DFT results

Crystal & Space group & Theory & Result \\
\hline
VNiPd & Pmmm & DFT-r2SCAN & resistivity times mean free path along worst axis 33.9 ×10⁻¹⁶ Ω m² \\
NiIrSe6 & P-1 & DFT-HSE06 & sizes of the largest moments within atomic spheres (Se) 0.20 μB \\